formula; symmetry; theory; result
zirconium niobium carbide (Zr₂Nb₂C₃); C2/m; PET-OMat-S (machine-learned potential); unit cell volume (14 atoms) 194.2 Å³
Mg₂Zn₂SiGeO₈; Cm; PBEsol; "unit cell volume 320.6 Å³; number of atoms in the cell 28"
CB₄Cl₆O; R3m; r²SCAN+D4; cell volume V (hexagonal axes, Z = 3) 773.7 Å³
CaSnF6; Fm-3m; PET-OMat-S (machine-learned potential); volume of the unit cell (Z = 4) 621.0 Å³